First-principles data

Formula	Symmetry	System	Functional	Remark	Result
L10 PdAu	P4/mmm	-	DFT (r2SCAN)	-	electrons per atom (filled shells, Pd 4d) 9.4; band centre from the Fermi level (filled shells, Pd 4d) -2.02 eV; electrons per atom (filled shells, Au 5d) 9.7; band centre from the Fermi level (filled shells, Au 5d) -3.98 eV
Ca1 Sc2 Te4	Imma	-	r²SCAN+rVV10 shifted to the HSE06 gap	-	refractive index at 589 nm (along a) 3.85; refractive index at 589 nm (along b) 3.71; refractive index at 589 nm (along c) 4.04
eta-AuSn4	Ccce	+1.6% strain along [100], no Poisson relaxation	DFT (r2SCAN)	-	mean distance to the nearest neighbour 2.906 Å; shortest distance from Sn to its first shell of neighbours 2.906 Å; longest distance from Sn to its first shell of neighbours 3.088 Å
C1 Mo1	I4_1md	isolated Cu impurity	DFT (LDA)	-	heat of solution of Cu 3.96 eV; heat of solution of Cu at saturation 3.96 eV; change of volume by one atom of Cu -1.6 Å³; excess of the heat at saturation over that from the element 0.00 eV
amorphous Ge48Sb9Se31S12 (at.%)	-	-	r²SCAN+rVV10	a learned potential made the glass	density 4.721 g/cm³; Young's modulus 35.198 GPa; mean coordination 3.090; mean bond length 2.484 Å; formation energy -0.086 eV/atom
Cu1 Sb1 Sr2	Fm-3m	-	hybrid DFT (HSE06)	-	computed smallest direct gap 0.601 eV; hole mass (harmonic mean over directions) 0.104 m_e
K2PdSe2	Immm	-	r²SCAN+rVV10	-	bulk over shear modulus 1.95; longitudinal sound speed 3.67 km/s; transverse sound speed 2.02 km/s; mean sound speed 2.25 km/s; Debye temperature 225 K; minimum lattice thermal conductivity 0.48 W/(m K)
(100) Ag1 In1 S2 surface	Fd-3m	-	DFT (r2SCAN)	-	surface ionization energy 5.30 eV
Sb1 V1	Pmma	-	r²SCAN+rVV10	-	net spin moment (with spin-orbit coupling) 0.09 μB per formula unit
As4 Cd1 Ga4 S1	R3m	at T = 300 K	DFT (r2SCAN)	-	lattice thermal conductivity (a) 19 W/(m K); lattice thermal conductivity (b) 19 W/(m K); lattice thermal conductivity (c) 9.5 W/(m K)
Ag1 Ge2 O7 Zr1	C2	-	r²SCAN shifted to the HSE06 gap	-	computed onset above band gap 0.15 eV; onset of direct absorption at 10 per μm 2.21 eV; direct absorption at 589 nm 0.00 per μm; efficiency of an ideal solar cell 0.5 μm thick by direct absorption 16.7 %
C2 Fe1 Sc1	P4/nmm	-	DFT (r2SCAN)	-	largest spin moment within a sphere 2.14 μB
Al1 Ge1 Mn1	Cm	-	DFT (r2SCAN)	metallic, and in good metals electrons carry most of the heat	bulk over shear modulus 1.22; longitudinal sound speed 5.35 km/s; transverse sound speed 3.35 km/s; mean sound speed 3.69 km/s; Debye temperature 453 K; minimum lattice thermal conductivity 1.1 W/(m K)
O12 P3 Rb1 Ti2	R-3c	-	rVV10	-	formation energy -2.66 eV/atom
LaMg(100)/Sr2TiO4(001)	-	-	r²SCAN+rVV10	-	shortest distance across 2.30 Å; interface dipole 1.35 eV
WMoS4	P-3m1	-	r²SCAN and r²SCAN+rVV10	-	static dielectric constant 11.2
Mg6 S2 Se5 Zn1	R3m	-	MS-PBEl	doubtful: it includes the strain energy of another functional's geometry	formation energy -1.25 eV/atom
C14H10CoN8O2	C2/m	-	r²SCAN+rVV10	-	electron density of states mass 11 m_e; effective density of conduction states at 300 K 9.3e+20 per cm³; distance to the next conduction band of its spin 0.78 eV; hole density of states mass 13 m_e; effective density of valence states at 300 K 1.1e+21 per cm³; distance to the next valence band of its spin 0.14 eV
Sc3InHf2N6	Pm	neutral Sc-on-Hf antisite (site 1 of 2), 24-atom cell, from the pure elements	PET-MAD-S 1.6 (machine-learned potential)	-	formation energy -0.84 eV
Hf2 Na3 Pa1 S6	C2/m	-	DFT (r2SCAN)	-	mean Bader basin volume (Na) 8.9 Å³; mean Bader basin volume (Pa) 19.9 Å³; mean Bader basin volume (Hf) 13.7 Å³; mean Bader basin volume (S) 28.6 Å³
VPdAu	I4mm	-	DFT (r2SCAN)	-	states at the Fermi level per eV per atom of its element (V 3d) 0.71; states at the Fermi level per eV per atom of its element (Pd 4d) 0.19; states at the Fermi level per eV per atom of its element (Au 5d) 0.086
Br6 Ce1 Li2	P-31c	-	r²SCAN+rVV10	-	field gradient Vzz (Ce) 3.48 ×10²¹ V/m²; field gradient's asymmetry (Ce) 0.00; field gradient Vzz (Br) 5.35 ×10²¹ V/m²; field gradient's asymmetry (Br) 0.23; quadrupole coupling size (Br) 39.9 MHz; highest NQR line (Br) 20.1 MHz
La3 Pd4	Cmcm	-	DFT (r2SCAN)	-	mean Bader basin volume (La) 22.5 Å³; mean Bader basin volume (Pd) 24.8 Å³
alpha-BiAsO4	-	As-site Mo (MoAs), under the most favorable growth conditions for the defect	r²SCAN with HSE06 band edges	-	formation energy with Fermi level in mid gap -0.15 eV
CaIr on amorphous ZrO2	-	-	DFT (r2SCAN)	a learned potential made the glass; this method failed a lab check: effective work function on HfO₂	effective work function 3.595 eV
(10-11) Ba2 Ga1 O6 Ta1 surface	P-3m1	-	DFT (r2SCAN)	-	surface energy 1.10 J/m2
Ag1 Pd1 Se3	C2/m	-	DFT (r2SCAN)	-	reflectance (450 nm) 38 %; reflectance (550 nm) 46 %; reflectance (633 nm) 51 %; reflectance (650 nm) 53 %
V6CoIr	Pm-3	-	DFT (r2SCAN)	-	bulk modulus 233 GPa
fergusonite LuNbO4	C2/c	-	DFT-PBEsol	-	hole mass (harmonic mean over directions) 1.755 m_e
Bi1 Br1 Cl2	Cm	-	r²SCAN+rVV10	-	electron mass (along b) 0.61 m_e; electron mass (at 2° from a) 0.72 m_e; electron mass (at 2° from the normal to the ab plane) 6.0 m_e
As4 Ba4 Si1	P-43n	neutral Si monovacancy (VSi), under silicon-rich conditions	r²SCAN+rVV10	-	formation energy 2.45 eV
Fe21 O40 Ti9	P1	-	r²SCAN+U	-	largest atomic moment 3.95 μB; magnetisation 1.14 T; lead of parallel spins over the best other order -27 meV per magnetic atom